Simulation summary

Q: What does rVV10 give for Pt₄S₅Te₃ in No. 156?
A: The volume of the conventional unit cell is 272.0 Å³, the number of formula units Z is 1 and the volume per atom is 22.67 Å³.